V₁₅SbSi₈O₅₆ [R3, #146] by r2SCAN meta-GGA => mass density 3.09 g/cm³, ΔE vs. competing phases 79 meV per atom, atomisation energy per atom 5.88 eV per atom
Ho₆Zn₂₃ [Fm3̄m, #225] by r2SCAN meta-GGA => number of interstitial electrons per formula unit 0.24
Ag₆Au [R3̄m, #166] by r2SCAN meta-GGA => calculated E_gap 0.0 eV
BaNi2In8O15 [Cmc21] by r2SCAN+U => b-axis hole effective mass 15 m_e, hole effective mass along [001] 17 m_e, hole effective mass along [100] 18 m_e